rhombohedral InScN2 (R3m), at 10 GPa / PET-MAD-S 1.6 (machine-learned potential) / volume per atom: 14.1 A^3/atom